Computed values

Task: estimate the GGA-PBEsol result for Ba1 Fe1 La2 O6 (R-3).
Answer: unit-cell volume (hexagonal axes, Z = 3) 438.8 Å³

Task: estimate the GGA-PBEsol result for RbNaTeI6 (P312).
Answer: unit cell volume 420.9 Å³, number of atoms in the cell 9 and volume per atom 46.77 Å³

Q: What does r²SCAN give for Ag1 Ba1 Cu1 Si1 (R3m)?
A: The volume of the unit cell (hexagonal axes) is 278.9 Å³ and the number of atoms in the cell is 12.

Q: What does SCAN+rVV10 give for As2 B3 Sb1 (P3m1)?
A: The unit-cell volume is 90.57 Å³, the number of formula units Z is 1 and the volume per atom is 15.09 Å³.

Task: estimate the PET-MAD-S 1.6 (machine-learned potential) result for In2 Ti3 W1 (P4/mmm).
Answer: volume of the conventional unit cell (6 atoms) 108.3 Å³

Q: What does BLYP give for Bi1 Na1 Se2 (R-3m)?
A: The volume of the unit cell (hexagonal axes) is 350.6 Å³ and the number of formula units Z is 3.

Q: What does r²SCAN give for Al1 Ga1 In1 Sb3 (Cc)?
A: The unit-cell volume (24 atoms) is 744.4 Å³.

Q: What does MACE-MPA-0 (machine-learned potential) give for Pb4SnSe5 (C2/m)?
A: The cell volume (20 atoms) is 594.0 Å³ and the volume per atom is 29.70 Å³.